Sc3S4 (C2/m)
functional: PET-OMat-S (machine-learned potential)
volume of the unit cell (Z = 2): 283.6 Å³

Li4CaAl2 (I4/mmm)
functional: r2SCAN meta-GGA
unit cell volume (Z = 2): 265.9 Å³

NiAs-type TiAs
functional: r2SCAN meta-GGA
unit cell volume: 70.58 Å³
number of atoms in the cell: 4

KCuNpS$_{3}$ (Cmcm)
functional: r2SCAN meta-GGA
unit cell volume: 571.2 Å³
number of atoms in the cell: 24

Y3GaS6 (Cmc21)
functional: HSE06 hybrid DFT
cell volume V (Z = 4): 910.3 Å³

PtSnTe (Pca2$_{1}$)
functional: r2SCAN meta-GGA
conventional cell volume (Z = 4): 280.4 Å³
volume per atom: 23.37 Å³

BaMgO$_{2}$ (P3$_{1}$21)
functional: r2SCAN+D3(BJ)-ATM
volume of the conventional unit cell (Z = 3): 201.8 Å³
volume per atom: 16.82 Å³

zinc-blende InSb (F-43m)
functional: vdW-DF-cx
cell volume V: 279.0 Å³
number of atoms in the cell: 8
volume per atom: 34.88 Å³

Al$_{3}$B$_{5}$Sb$_{8}$ (P3m1)
functional: PBE+D3(BJ)
unit cell volume (16 atoms): 325.2 Å³

SrAg$_{2}$PbF$_{8}$ (Pmmm)
functional: r2SCAN meta-GGA
cell volume (Z = 1): 178.6 Å³

SrCd$_{2}$P$_{2}$ (C2/m)
functional: DFT (PBEsol)
unit cell volume (10 atoms): 231.8 Å³
volume per atom: 23.18 Å³

Tm$_{6}$In$_{2}$B (Fm-3m)
functional: r2SCAN meta-GGA
unit cell volume (Z = 4): 918.4 Å³